DFT results

* Ni$_{5}$CoSi$_{3}$ (No. 62): r2SCAN unit cell volume 381.2 Å³, number of atoms in the cell 36
* GaIn$_{2}$Sr$_{6}$Si$_{3}$ (No. 5): r²SCAN+SOC conventional cell volume (Z = 2) 748.5 Å³
* BiLuO$_{4}$ (No. 13): r2SCAN volume of the unit cell 151.5 Å³, number of formula units Z 2
* CdSnSeBr2 (Cmcm): r²SCAN+rVV10 cell volume (Z = 4) 564.6 Å³
* rocksalt TaC: B3LYP volume of the conventional unit cell 90.48 Å³, number of formula units Z 4, volume per atom 11.31 Å³
* C$_{7}$H$_{14}$N$_{2}$O$_{4}$ (No. 2): r²SCAN+rVV10 unit-cell volume 445.5 Å³, number of formula units Z 2
* Ga6NP3As2 (Pm): GFN1-xTB (tight binding) conventional cell volume (Z = 1) 254.8 Å³
* Hf$_{3}$Te (No. 223): PBEsol conventional cell volume (Z = 2) 166.0 Å³
* Ba$_{2}$CdAsBi (No. 36): PET-MAD-S 1.6+D3(BJ) (machine-learned potential) unit-cell volume 708.5 Å³, number of formula units Z 4
* ScSbSe (P4/nmm): PET-OMat-S (machine-learned potential) unit-cell volume (6 atoms) 145.9 Å³
* SrCd2S3 (Cmmm): PBEsol cell volume 301.5 Å³, number of formula units Z 2
* PbZn$_{3}$Rh$_{2}$Mg$_{2}$ (No. 194): r2SCAN cell volume V 264.0 Å³, number of formula units Z 2, volume per atom 16.50 Å³
* Ir$_{3}$HfSc$_{2}$ (No. 10): PET-OMAD-S (machine-learned potential) cell volume 99.41 Å³, number of formula units Z 1
* orthorhombic zirconium iron germanide ZrFeGe₃ (Pbcm, no. 57): r2SCAN conventional cell volume (20 atoms) 333.2 Å³
* HfAlCrN$_{3}$ (No. 107): PBEsol conventional cell volume (Z = 2) 115.5 Å³, volume per atom 9.622 Å³
* NbTaAsP (No. 44): SCAN unit-cell volume 131.3 Å³, number of formula units Z 2
* Zr6FeZn2 (P-62m): r2SCAN conventional cell volume (9 atoms) 177.8 Å³
* MnCs$_{2}$P$_{2}$O$_{7}$ (No. 8): r²SCAN+U conventional cell volume (Z = 2) 482.9 Å³, volume per atom 20.12 Å³
* In$_{6}$SrBa (No. 225): r2SCAN unit-cell volume 948.1 Å³, number of formula units Z 4
* Cs$_{2}$C$_{7}$N$_{10}$ (No. 1): r²SCAN+rVV10 volume of the unit cell (Z = 1) 314.8 Å³
* Ga3AlAs3Sb (R3m): r2SCAN conventional cell volume (hexagonal axes) 582.9 Å³, number of atoms in the cell 24
* Ge$_{3}$Al$_{5}$ (No. 65): PBEsol cell volume V 270.9 Å³, number of formula units Z 2
* Al$_{4}$CdAs$_{4}$S (No. 8): r²SCAN+rVV10 cell volume 460.4 Å³, number of formula units Z 2
* Sr2Sn (P-62m): r²SCAN+rVV10 unit cell volume (Z = 3) 342.7 Å³, volume per atom 38.08 Å³
* ThSb$_{2}$ (No. 129): r2SCAN conventional cell volume 179.0 Å³, number of atoms in the cell 6
* C$_{18}$H$_{10}$S$_{4}$ (No. 2): rVV10 unit cell volume 382.4 Å³, number of formula units Z 1
* hexagonal WSi2 (P6222): MACE-MPA-0 (machine-learned potential) cell volume V 120.6 Å³, number of formula units Z 3
* SrTc2O6 (P42/mnm): r2SCAN cell volume 224.6 Å³, number of atoms in the cell 18
* Sn$_{2}$CuNi$_{8}$Au (No. 156): PET-OMat-S (machine-learned potential) conventional cell volume (12 atoms) 155.6 Å³, volume per atom 12.97 Å³
* Sr2CuZnGa2 (Ibam): r2SCAN conventional cell volume (24 atoms) 571.7 Å³, volume per atom 23.82 Å³
* Cs3Pr2PmSe6 (C2/m): r²SCAN+rVV10 cell volume V 825.1 Å³, number of formula units Z 2, volume per atom 34.38 Å³
* Be$_{3}$Ir (No. 223): r2SCAN cell volume (8 atoms) 79.04 Å³